Calculated properties

r²SCAN gives intermetallic NbPdAu in No. 62 a unit cell volume (12 atoms) of 196.0 Å³ and a volume per atom of 16.33 Å³.

SOGGA predicts that intermetallic Pt3Cu in No. 139 has a unit-cell volume of 112.3 Å³ and a number of formula units Z of 2.

GGA-PBEsol predicts that AlCuSi2O6 in No. 15 has a cell volume (Z = 4) of 550.6 Å³ and a volume per atom of 13.77 Å³.

r2SCAN+U gives thallium cobalt oxide (TlCoO2) in No. 166 a cell volume V (hexagonal axes, 12 atoms) of 144.4 Å³.

MACE-MPA-0+D3(BJ) (machine-learned potential) predicts that ordered KCaSb0.5As0.5 in No. 99 has a conventional cell volume of 203.3 Å³ and a number of atoms in the cell of 6.

r2SCAN+U gives SrMnO2Cl in Cmcm a cell volume V (20 atoms) of 368.2 Å³ and a volume per atom of 18.41 Å³.

r²SCAN gives SrAu2Sn2 in P4/nmm a unit cell volume of 251.8 Å³ and a number of atoms in the cell of 10.

r²SCAN gives intermetallic Zr4Ta5Os2Al in No. 38 a unit cell volume (Z = 2) of 456.0 Å³.

PET-OMat-S (machine-learned potential) gives sulvanite-type copper vanadium selenide a unit cell volume (8 atoms) of 177.5 Å³.

r²SCAN gives intermetallic AlHfBi in No. 129 a unit cell volume of 138.4 Å³ and a number of formula units Z of 2.

OFR2 gives Lu2SbO2 in I4/mmm a unit cell volume (Z = 2) of 180.0 Å³ and a volume per atom of 18.00 Å³.

r²SCAN gives calcium silver sulfide (CaAg2S2) in No. 141 a unit-cell volume (Z = 4) of 431.8 Å³.

GFN1-xTB (tight binding) gives In3AlP4 in P3m1 a volume of the unit cell (8 atoms) of 201.4 Å³ and a volume per atom of 25.17 Å³.

r2SCAN+rVV10 gives potassium titanium sulfide (K2TiS3) in No. 63 a conventional cell volume of 622.8 Å³ and a number of formula units Z of 4.

MACE-MPA-0 (machine-learned potential) gives CoNiIr4 in P4/mmm a cell volume of 80.76 Å³ and a number of formula units Z of 1.

r²SCAN gives intermetallic YMg2In3 in No. 71 a cell volume (24 atoms) of 608.6 Å³.